DFT results

tetragonal PtCa2Se (#123) by PET-MAD-S 1.6 (machine-learned potential) -> min. optical phonon freq. at Γ (imag. as negative) 37.36 cm⁻¹, average κL at room temperature 5.378 W/(m K), in-plane (⊥ c) lattice thermal conductivity at room temperature 5.905 W/(m K), lattice thermal conductivity κL along c at room temperature 4.325 W/(m K), mean κ_lat of the monoisotopic crystal at room temperature 5.498 W/(m K)
monoclinic Ag2BaSiTe2Se2 (#5) by r²SCAN+SOC (remark: The undoped crystal's own electrons and holes change the coefficient by 10 μV/K or more up to 10¹⁸ per cm³ at 600 K and up to 10¹⁹ at 900 K, and the second set's often at heavier doping and lower temperature too. Those values hang on the gap, and on giving electrons and holes the same relaxation time. r2SCAN usually makes a gap too narrow. HSE06 gives these bands a gap of 0.93 eV) -> undoped Seebeck coefficient along the third-best conducting direction at room temperature 131 μV K⁻¹, undoped Seebeck coefficient along the third-best conducting direction at 600 K 80 μV K⁻¹, undoped Seebeck coefficient along the third-best conducting direction at 900 K 67 μV K⁻¹